- Bi₂O₇Si₂ (C2/m): r²SCAN volume of the unit cell (Z = 2) 305.9 Å³